Calculated properties

zinc-blende BeS (space group F-43m) by a model fitted to full electron-phonon transport (PBEsol, on bands fitted to HSE06's, with spin-orbit coupling) -> maximum p-type power factor (direction-averaged, from a model fitted to full matrix elements) 36 μW/(cm K²)
AlVO₄ (space group Imma), carriers: holes by a model fitted to full electron-phonon transport (PBEsol, on bands fitted to HSE06's) -> maximum p-type power factor (direction-averaged, from a model fitted to full matrix elements) 4.9 μW/(cm K²)